Calculated properties

Task: estimate the GGA-PBEsol result for Cd2SSe in Pmn21.
Answer: volume 26.3 Å³ per atom